Simulation summary

At the B3LYP level, MgK₂ZnH₄F₂ (I4/mmm, #139) shows a unit-cell volume of 263.2 Å³ and a number of atoms in the cell of 20.

According to PET-OMAD-S (machine-learned potential), CsKNa₂Mg₄P₄ (I4mm, #107) has a unit cell volume (24 atoms) of 594.5 Å³.

According to r²SCAN, Mg₂AuZn₆ (C2/m, #12) has a unit-cell volume of 291.4 Å³, a number of atoms in the cell of 18 and a volume per atom of 16.19 Å³.

According to DFT-LDA, LaIn₂BiTe₄ (P2/m, #10) has a volume of the conventional unit cell of 265.0 Å³, a number of formula units Z of 1 and a volume per atom of 33.13 Å³.

According to r²SCAN, NaCdPb (Pnma) has a unit cell volume of 332.6 Å³ and a number of formula units Z of 4.

At the PBE+D3(BJ) level, WSeTe (Pm, #6) shows a unit cell volume (12 atoms) of 268.4 Å³ and a volume per atom of 22.37 Å³.

According to DFT-LDA, AlInGa₂O₆ (R3, #146) has a unit cell volume (hexagonal axes) of 296.4 Å³ and a number of formula units Z of 3.

According to GFN1-xTB (tight binding), TiO2 (P6222) has a unit-cell volume of 153.2 Å³, a number of atoms in the cell of 9 and a volume per atom of 17.02 Å³.

According to r²SCAN, V4Fe4Co (I4/mmm) (remark: doubtful) has a unit cell volume (Z = 2) of 216.7 Å³.

According to MACE-MPA-0 (machine-learned potential), GaBAsSb (P3m1) has a volume of the conventional unit cell (4 atoms) of 80.68 Å³.

At the PET-OMAD-S (machine-learned potential) level, PdSi (P213) shows a unit cell volume of 111.3 Å³ and a number of atoms in the cell of 8.

At the SevenNet-l3i5 (machine-learned potential) level, body-centered cubic silver phosphate shows a unit cell volume of 228.7 Å³ and a number of atoms in the cell of 16.

According to r²SCAN, Zr₂₈Ti₈In₈Pb₅SnC₂₀Bi₆Te (Cm, #8) has a unit cell volume (Z = 2) of 2900 Å³.

At the GGA-PBEsol level, MnCu₅ (Cmmm, #65) shows a conventional cell volume (12 atoms) of 140.3 Å³.

According to GGA-PBEsol, Mg₂HgZnS₄ (P3m1, #156) has a cell volume of 179.1 Å³, a number of formula units Z of 1 and a volume per atom of 22.38 Å³.

At the PBE+D3(BJ) level, Cd₂AsPTe₆ (Cm, #8) shows a unit cell volume of 609.7 Å³, a number of formula units Z of 2 and a volume per atom of 30.49 Å³.